First-principles data

crystal; space group; system; theory; remark; result
Sr3Ag4In2; C2/m; -; r2SCAN; -; second-order elastic constant C46 -3.6 GPa
Tl3Mn2CrF9; C2/m; -; r²SCAN+U; -; mh* (3° from c) 25 m_0
GaN–a-Ta0.8Nb0.2O2.5 interface; -; -; r²SCAN with hybrid band edges; a learned potential made the glass; valence band offset (barrier for holes) 1.228 eV
durangite (NaAl(AsO4)F); -; T/K = 300; r2SCAN; -; "50% quantile of the κL-weighted phonon frequency distribution for a 100 nm grain size 104 1/cm; 90% quantile of the κL-weighted phonon frequency distribution for a 100 nm grain size 380 1/cm"